compound, space group, theory, cell volume V (8 atoms) [Å³], volume per atom [Å³]
tetragonal Pb3HgS4, P4/mmm, DFT (LDA), 192.5, 24.07